La3AuGa2 (#123), -2.25% biaxial strain in the (001) plane, other dimensions held | r2SCAN | lowest Γ-point phonon frequency excluding acoustic modes (imaginary reported as negative): 49.80 1/cm
delafossite PdCoO2 (#166), -0.8% biaxial strain in the (10-10) plane | r2SCAN | lowest Γ-point phonon frequency excluding acoustic modes (imaginary reported as negative): 163.3 1/cm
LaPdSi (P-6m2), +2.4% uniaxial strain along [1-100] | HSE06 | lowest Γ-point phonon frequency excluding acoustic modes (imaginary reported as negative): 101.1 1/cm
Ra2YSbO6 (#225) | BEEF-vdW | lowest Γ-point phonon frequency excluding acoustic modes (imaginary reported as negative): 86.31 1/cm
Zr3TaN4 (#25) | PET-OMat-S (machine-learned potential) | lowest Γ-point phonon frequency excluding acoustic modes (imaginary reported as negative): 133.0 1/cm
HfTiCu3 (#129) | PBEsol | lowest Γ-point phonon frequency excluding acoustic modes (imaginary reported as negative): 61.85 1/cm
CsInCdCl6 (P312) | PET-OMAD-S (machine-learned potential) | lowest Γ-point phonon frequency excluding acoustic modes (imaginary reported as negative): 41.03 1/cm
InGa6P7 (I-4m2) | PET-MAD-S 1.6 (machine-learned potential) | lowest Γ-point phonon frequency excluding acoustic modes (imaginary reported as negative): 54.17 1/cm | lattice thermal conductivity at room temperature, averaged over x, y and z: 45.12 W/m-K | lattice thermal conductivity perpendicular to the c axis at room temperature: 54.12 W/m-K | mean κ_lat of the monoisotopic crystal at room temperature: 47.53 W/m-K
ordered In0.5Al0.5P (#115), +3% biaxial strain in the (001) plane | r2SCAN | lowest Γ-point phonon frequency excluding acoustic modes (imaginary reported as negative): 111.8 1/cm | lattice thermal conductivity at room temperature, averaged over x, y and z: 35.35 W/m-K | lattice thermal conductivity perpendicular to the c axis at room temperature: 40.85 W/m-K | c-axis component of the lattice thermal conductivity tensor at room temperature: 24.35 W/m-K | mean κ_lat of the monoisotopic crystal at room temperature: 35.44 W/m-K
CN (#58), -3% biaxial strain in the (010) plane | r2SCAN | lowest Γ-point phonon frequency excluding acoustic modes (imaginary reported as negative): 351.7 1/cm
3R-WS2 (R3m), -2.4% uniaxial strain along [1-100] | HSE06+D3 | lowest Γ-point phonon frequency excluding acoustic modes (imaginary reported as negative): 309.7 1/cm
Ta11W (Cmmm) | PET-OMAD-S (machine-learned potential) | lowest Γ-point phonon frequency excluding acoustic modes (imaginary reported as negative): 66.26 1/cm